- ZrGeO4 (P21/m): PBEsol mean distance d_avg of the 5 nearest atoms from the Ge site 1.849 Å